## fcc Cu (110)/rhombohedral Ge₄As₂Te₇ (0001)
r2SCAN+rVV10 results
shortest distance across: 2.56 Å
interface dipole: 0.184 eV

## orthorhombic CuTe (001)/orthorhombic Ca₂SnO₄ (010)
r2SCAN+rVV10 results
shortest distance across: 3.23 Å
interface dipole: -0.942 eV

## cubic TaIr₃ (110)/cubic RuSi (110)
r2SCAN+rVV10 results
shortest distance across: 2.41 Å
interface dipole: -0.582 eV

## cubic BaF₂ (110)/cubic Y₃Al₅O₁₂ (110)
r2SCAN+rVV10 results
shortest distance across: 1.78 Å

## hexagonal Cr₂AlC (0001)/tetragonal PbTiO₃ (100)
r2SCAN+rVV10 results
shortest distance across: 1.96 Å
interface dipole: 1.17 eV

## tetragonal CuAl₂ (211)/tetragonal SrCu₂O₂ (100)
r2SCAN+rVV10 results
shortest distance across: 1.71 Å
interface dipole: 1.10 eV

## Pm-3m ZrRh3(100) on Pca21 Bi2MoO6(110)
r2SCAN+rVV10 results
shortest distance across: 2.06 Å
interface dipole: 0.34 eV

## cubic C (110)/tetragonal Cu₂ZnSiTe₄ (110)
r2SCAN+rVV10 results
shortest distance across: 1.99 Å

## Im-3m Nb(110) on Cmc21 BaMgF4(010)
r2SCAN+rVV10 results
shortest distance across: 2.25 Å
interface dipole: 1.95 eV

## β-PbF₂ (110)/cuprite Cu₂O (110)
r2SCAN+rVV10 results
shortest distance across: 1.85 Å
interface dipole: -0.332 eV

## tetragonal Ti₄O₅ (100)/tetragonal BPO₄ (100)
r2SCAN+rVV10 results
shortest distance across: 2.12 Å
interface dipole: -3.34 eV

## I4mm Pb2ZrTiO6(100) [perovskite (110)] on Pna21 BiInO3(100)
r2SCAN+rVV10 results
shortest distance across: 1.97 Å

## cubic RuAl (100)/rock-salt MgO (100)
r2SCAN+rVV10 results
shortest distance across: 2.22 Å
interface dipole: 1.43 eV

## SiO₂ (100) (I-42d)/cubic MnS (100)
r2SCAN+rVV10 results
shortest distance across: 1.90 Å

## Im-3m Fe(110) on P42/mnm MgF2(101), fit 2
r2SCAN+rVV10 results
shortest distance across: 2.09 Å
interface dipole: 0.945 eV

## R-3m Bi(01-12) on R-3m Ba3P2O8(0001)
r2SCAN+rVV10 results
shortest distance across: 3.66 Å
interface dipole: 0.73 eV

## tetragonal BaTiO₃ (110)/cubic SiGe (110)
r2SCAN+rVV10 results
shortest distance across: 1.69 Å

## cubic La (111)/orthorhombic Ag₃AsS₄ (010)
r2SCAN+rVV10 results
shortest distance across: 2.69 Å
interface dipole: -1.84 eV

## P-6m2 LiPd(10-10) on I4/mmm TiAl3(001), fit 4
r2SCAN+rVV10 results
shortest distance across: 2.44 Å

## fcc Cu (100)/monoclinic ZnAs₂ (100)
r2SCAN+rVV10 results
shortest distance across: 2.38 Å
interface dipole: 0.352 eV

## cubic CoSi₂ (110)/β-Mg₂V₂O₇ (001)
r2SCAN+rVV10 results
shortest distance across: 1.70 Å
interface dipole: 0.52 eV

## monoclinic Pt₅Se₄ (001)/cubic RuSi (110)
r2SCAN+rVV10 results
shortest distance across: 2.48 Å
interface dipole: 0.19 eV

## hexagonal TaS₂ (0001)/tetragonal Bi₂OS₂ (001)
r2SCAN+rVV10 results
shortest distance across: 3.51 Å
interface dipole: 0.66 eV

## I41md NbAs(001) on P-4m2 AlGaAs2(001) [zincblende (100)]
r2SCAN+rVV10 results
shortest distance across: 2.61 Å